When Fe2TiAl [Fm-3m] is calculated with r²SCAN, the volume of the conventional unit cell (16 atoms) is 194.2 Å³ and the volume per atom is 12.14 Å³.